Computed values

At the PET-OMat-S (machine-learned potential) level, Sr$_{2}$ZnSi$_{3}$ (Cm) shows a volume of the unit cell (12 atoms) of 274.8 Å³. At the r²SCAN+rVV10 level, KLaBe3O5 (P321) shows a cell volume V (20 atoms) of 262.2 Å³. At the DFT (r2SCAN) level, Y$_{2}$Ag$_{6}$Al (C2/m) shows a conventional cell volume of 363.7 Å³ and a number of formula units Z of 2. At the DFT (r2SCAN) level, SrHfP$_{2}$ (R$\bar{3}$m) shows a conventional cell volume (hexagonal axes) of 272.4 Å³ and a number of atoms in the cell of 12. At the DFT (r2SCAN) level, Ti$_{5}$B$_{4}$C$_{3}$ (P$\bar{3}$m1) shows a cell volume V (Z = 1) of 112.2 Å³. According to TM, MgCdSe$_{2}$ (P$\bar{4}$m2) has a unit cell volume of 108.5 Å³ and a number of atoms in the cell of 4. At the DFT-PBEsol level, RuCoIrSi6 (Imm2) shows a volume of the unit cell of 253.0 Å³ and a number of atoms in the cell of 18. According to DFT (r2SCAN), TiTaB4 (P6/mmm) has a unit-cell volume (6 atoms) of 52.80 Å³. At the PBE+D3(BJ) level, CaBiS2F (P4/nmm) shows a cell volume (Z = 2) of 211.2 Å³. According to DFT (r2SCAN), perovskite neodymium chromite has a cell volume of 230.0 Å³ and a number of atoms in the cell of 20. At the SevenNet-0 (machine-learned potential) level, cubic SrRuO3 (Pm-3m) shows a unit-cell volume of 63.11 Å³ and a number of formula units Z of 1. At the hybrid DFT (HSE06) level, Ag$_{2}$HgGeS$_{4}$ (Pc) shows a conventional cell volume of 374.9 Å³ and a number of formula units Z of 2. At the HSEsol level, CdSe (cadmium selenide) (P3$_{1}$21) shows a conventional cell volume (6 atoms) of 148.2 Å³ and a volume per atom of 24.70 Å³. According to DFT (r2SCAN), Ag$_{2}$AsS$_{3}$ (Imm2) has a unit cell volume (12 atoms) of 268.8 Å³ and a volume per atom of 22.40 Å³. At the SevenNet-l3i5 (machine-learned potential) level, Zr$_{2}$TiZn$_{3}$ (P4/mmm) (remark: doubtful: it relaxed to a cell whose proportions differ from the given one's by over 8%) shows a cell volume of 106.1 Å³, a number of atoms in the cell of 6 and a volume per atom of 17.68 Å³. According to hybrid DFT (HSE06), In$_{2}$SbTe (P4/mmm) has a unit cell volume of 115.0 Å³ and a number of formula units Z of 1.